We ran DFT (r2SCAN) on TaNb6Al (I4/mmm) and found that its spread of the superconducting gap over the Fermi surface in r2SCAN is 20 %, its coherence length without defects in r2SCAN is 27 nm, its London penetration depth without defects in r2SCAN is 52 nm, its product of λ and the phonons' mean square energy in r2SCAN is 296 meV², its logarithmic mean energy of the phonons that couple in r2SCAN is 15.0 meV and its depairing current density without defects is 138 MA/cm².

We ran DFT (r2SCAN) on SmNi2B2C (I4/mmm, tetragonal) and found that its spread of the superconducting gap over the Fermi surface in r2SCAN is 147 %, its coherence length without defects in r2SCAN is 638 nm, its London penetration depth without defects in r2SCAN is 50 nm, its product of λ and the phonons' mean square energy in r2SCAN is 671 meV² and its logarithmic mean energy of the phonons that couple in r2SCAN is 25.2 meV.